DFT results

We ran r2SCAN on Pd5GaSe in P4/mmm and found that its unscreened plasma energy of free electrons is 3.33 eV, its plasmonic quality −ε1/ε2 at 633 nm is 0.45, its sunlight absorbed by an opaque piece is 38 %, its daylight through a 10 nm film is 23 %, its width of hyperbolic range is 0.00 eV and its mean interband ε2 from 800 to 2500 nm is 42.
We ran r2SCAN on CaNiZn in C2/m and found that its interband ε2 (3 eV) is 8.6 and its interband ε2 (5 eV) is 3.4.
We ran r2SCAN+rVV10 on CsAgO in No. 139 and found that its mean on site force constant (Cs) is 38 N/m, its mean on site force constant (Ag) is 163 N/m and its mean on site force constant (O) is 143 N/m.
When YSiO in R-3m is calculated with rev-vdW-DF2, the hole mass (harmonic mean over directions) is 0.701 m_e.